When CoPd5 [R32] is calculated with r²SCAN, the total magnetic moment is 3.79 μB per formula unit. When K5Ba3Bi4Hf4O24 [P-43m, no. 215] is calculated with DFT-LDA, the total magnetic moment is 0.00 μB per formula unit. We ran r²SCAN on Ca7Si2Sb2 [R-3m] and found that its total magnetic moment is 0.00 μB per formula unit. We ran rev-vdW-DF2 on zirconium(IV) molybdate [C2/m, no. 12] and found that its total magnetic moment is 0.00 μB per formula unit. When Y4Mg3Ag [P4/mmm, no. 123] is calculated with r²SCAN, the total magnetic moment is 0.68 μB per formula unit. We ran r²SCAN on ZnCoS2 [P-4m2, no. 115] and found that its total magnetic moment is 0.00 μB per formula unit. When Fe2PtNi [Pmmm, no. 47] is calculated with GGA-PBE, the total magnetic moment is 6.42 μB per formula unit. When Cd8Si8Sb15As [C2, no. 5] is calculated with HSEsol, the total magnetic moment is 0.00 μB per formula unit. When KSbS2 [C2/c, no. 15] is calculated with GGA-PBE, the total magnetic moment is 0.00 μB per formula unit. We ran r²SCAN+rVV10 on C2H7CuNO6P2 [P21/c] and found that its total magnetic moment is 0.00 μB per formula unit. We ran r²SCAN+rVV10 on La3GeTe2 [C2/m, no. 12] and found that its total magnetic moment is 0.00 μB per formula unit. When Na2LaNpS4 [P2/m, no. 10] is calculated with r²SCAN, the total magnetic moment is 0.00 μB per formula unit. When RhCo6Pd [Amm2, no. 38] is calculated with r²SCAN (remark: another spin order may be lower), the total magnetic moment is 12.45 μB per formula unit. We ran HSE06+D3 on Zn2TeS [R3m, no. 160] and found that its total magnetic moment is 0.00 μB per formula unit. We ran r²SCAN+rVV10 on Cs2PaS3 [Cmcm] and found that its total magnetic moment is 1.00 μB per formula unit. When Hf2Ni2Sn [P42/mnm, no. 136] is calculated with r²SCAN, the total magnetic moment is 0.00 μB per formula unit. We ran PBE+U on Rb3CuMnO4 [Cmcm, no. 63] (remark: another spin order may be lower) and found that its total magnetic moment is 5.00 μB per formula unit. When Cs2AgAlF6 [Fm-3m, no. 225] is calculated with r²SCAN0, the total magnetic moment is 0.00 μB per formula unit. When Sr2NbN3 [C2/c, no. 15] is calculated with r²SCAN+rVV10, the total magnetic moment is 0.00 μB per formula unit. When CoO [P42/mmc] is calculated with GGA-PBEsol, the total magnetic moment is 0.46 μB per formula unit. When vanadium(IV) oxide [I41/amd, no. 141] is calculated with GGA-PBE (remark: another spin order may be lower), the total magnetic moment is 1.00 μB per formula unit. When Dy2Rh12As7 [P-3, no. 147] is calculated with r²SCAN (remark: 4f moments left out), the total magnetic moment is 0.00 μB per formula unit. We ran r²SCAN+rVV10 on LiAlP2S6 [P-31c, no. 163] and found that its total magnetic moment is 0.00 μB per formula unit. When Ta2Pt9Ni [P4/mmm] is calculated with PBEsol+SOC (remark: other calculations of this phase find no net moment), the total magnetic moment is 0.69 μB per formula unit. We ran r²SCAN on Ho2ScHfRe6Os2 [P3m1] (remark: 4f moments left out) and found that its total magnetic moment is 0.00 μB per formula unit. We ran GGA-PBE on NbSiAs [P4/nmm] and found that its total magnetic moment is 0.00 μB per formula unit. When Ba2MnTeO6 [Fm-3m, no. 225] is calculated with rVV10+SOC (remark: not the ground state), the total magnetic moment is 5.00 μB per formula unit. When Cr2HF7 [I41md] is calculated with r²SCAN+U, the total magnetic moment is 0.00 μB per formula unit. When Zr3Pd3Bi4 [I-43d] is calculated with r²SCAN+rVV10, the total magnetic moment is 0.00 μB per formula unit. When CsNa2MnO4 [I-42m, no. 121] is calculated with r²SCAN+U, the total magnetic moment is 0.00 μB per formula unit. We ran GGA-PBEsol on FeB-type manganese monoboride [Pnma, no. 62] and found that its total magnetic moment is 1.74 μB per formula unit. When strontium yttrium ruthenate [R-3, no. 148] is calculated with DFT-LDA (remark: another spin order may be lower), the total magnetic moment is 2.94 μB per formula unit.